Ho$_3$Hf$_2$B$_{10}$ (space group P6/mmm, No. 191) / PBE / unit cell volume 165.8 Å³ / number of formula units Z 1
SrMnSi$_2$O$_7$ (space group Cmcm, No. 63) / PBE+U / unit cell volume 560.1 Å³ / number of atoms in the cell 44 / volume per atom 12.73 Å³
Li3Y2US6 (space group C2/m) / r2SCAN / unit cell volume 501.4 Å³ / number of atoms in the cell 24
HgZnSeS (space group Cc) / Stillinger-Weber (force field) / unit cell volume (16 atoms) 382.4 Å³
MgZnO$_2$ (space group P4/mmm, No. 123) / PBEsol / unit cell volume 38.25 Å³ / number of formula units Z 1
ErCoC (space group P4$_2$/mmc, No. 131) / PBEsol / unit cell volume (Z = 2) 85.56 Å³
HfGeSiN$_4$ (space group P2$_1$/m, No. 11) / PBE / unit cell volume 185.7 Å³ / number of atoms in the cell 14
Sr$_8$PdGa$_2$ (space group C2/m, No. 12) / r2SCAN+rVV10 / unit cell volume 916.5 Å³ / number of formula units Z 2
AgAl (space group P4/mmm, No. 123) / MACE-MPA-0 (machine-learned potential) / unit cell volume 135.1 Å³ / number of formula units Z 4
Li$_2$PtO$_2$ (space group C2/m, No. 12) / r2SCAN / unit cell volume (10 atoms) 105.6 Å³
RbCu$_2$VS$_4$ (space group Ama2, No. 40) / optPBE-vdW / unit cell volume 746.8 Å³ / number of atoms in the cell 32 / volume per atom 23.34 Å³
Ti$_2$Fe$_4$GaAs (space group P4/mmm, No. 123) / r2SCAN / unit cell volume (Z = 1) 94.48 Å³
K$_3$MnO$_3$ (space group P$\bar{1}$, No. 2) / r2SCAN / unit cell volume (Z = 2) 251.7 Å³ / volume per atom 17.98 Å³
LaAuCdGe2 (space group I-4m2) / MACE-MPA-0 (machine-learned potential) / unit cell volume 220.7 Å³ / number of formula units Z 2
KY$_2$CuS$_4$ (space group Cmcm, No. 63) / PBEsol / unit cell volume (32 atoms) 702.2 Å³
Mg$_6$Co$_2$Ag (space group P$\bar{3}$m1, No. 164) / MACE-MPA-0 (machine-learned potential) / unit cell volume 156.2 Å³ / number of formula units Z 1
Mg2La3Au3Sn (space group Amm2) / MACE-MPA-0 (machine-learned potential) / unit cell volume 462.2 Å³ / number of atoms in the cell 18 / volume per atom 25.68 Å³
Ba$_2$Hg$_6$Sc$_3$CrRu$_4$O$_{24}$ (space group R$\bar{3}$, No. 148) / r2SCAN+rVV10 / unit cell volume (hexagonal axes, Z = 3) 1447 Å³
SnCdSe2 (space group P4/mmm) / r2SCAN / unit cell volume (Z = 1) 100.1 Å³
PdNiSi (space group P4$_2$/mmc, No. 131) / r2SCAN / unit cell volume (6 atoms) 83.03 Å³
ZrOsSi (space group P$\bar{6}$2m, No. 189) / BEEF-vdW / unit cell volume 145.0 Å³ / number of atoms in the cell 9
C15 Laves phase BaPd$_2$ / LDA / unit cell volume (Z = 8) 480.6 Å³ / volume per atom 20.02 Å³
Hf$_2$Zr$_3$Se$_{10}$ (space group I4/mmm, No. 139) / PET-OMAD-S (machine-learned potential) / unit cell volume (30 atoms) 681.9 Å³
BAs (space group P6$_3$/mmc, No. 194) / PW91 / unit cell volume 50.76 Å³ / number of formula units Z 2
Y$_2$PSe (space group R$\bar{3}$m, No. 166) / r2SCAN / unit cell volume (hexagonal axes, 12 atoms) 281.4 Å³ / volume per atom 23.45 Å³
ScZr$_2$TlB$_5$ (space group P$\bar{3}$m1, No. 164) / r2SCAN / unit cell volume (Z = 2) 224.3 Å³
KCuZnS$_2$ (space group I$\bar{4}$m2, No. 119) / r2SCAN / unit cell volume (10 atoms) 199.6 Å³
Sc$_4$GeTe$_3$ (space group Cmmm, No. 65) / r2SCAN / unit cell volume (Z = 2) 392.3 Å³ / volume per atom 24.52 Å³
orthoferrite TbFeO$_3$ / HSE06+D3 / unit cell volume 221.2 Å³ / number of atoms in the cell 20
TiMoP$_2$ (space group P$\bar{3}$m1, No. 164) / r2SCAN / unit cell volume 59.08 Å³ / number of atoms in the cell 4 / volume per atom 14.77 Å³
YV$_2$B$_6$ (space group P6/mmm, No. 191) / PBE / unit cell volume 81.36 Å³ / number of formula units Z 1
galena (PbS) (space group Fm$\bar{3}$m, No. 225) / r2SCAN+rVV10 / unit cell volume (8 atoms) 209.8 Å³